{"compound": "Ca3Ag4I10", "space_group": "P-1", "method": "r²SCAN", "volume of the conventional unit cell [Å³]": 653.8, "number of atoms in the cell": 17}